A randomly substituted solid solution of Ta₂V₀.₅Fe₀.₅O₆ (P4₂/mnm) was studied in r²SCAN+U, where its average magnitude of the local Fe spin moment (atomic spheres) equals 3.48 μ_B and its average magnitude of the local V spin moment (atomic spheres) equals 2.15 μ_B.
Within r²SCAN+U, a random alloy of GdTi0.875Ga0.125O3 (Pnma) is found to have an average magnitude of the local Gd spin moment (atomic spheres) of 6.83 μ_B and an average magnitude of the local Ti spin moment (atomic spheres) of 0.66 μ_B.